First-principles data

wurtzite gallium monoarsenide | r²SCAN | thermal pressure at 300 K (a): 1.4 MPa/K | thermal pressure at 300 K (b): 1.4 MPa/K | thermal pressure at 300 K (c): 1.4 MPa/K
alpha-moly disilicide in I4/mmm, tetragonal | r²SCAN | thermal pressure at 300 K (a): 4.0 MPa/K | thermal pressure at 300 K (b): 4.0 MPa/K | thermal pressure at 300 K (c): 4.9 MPa/K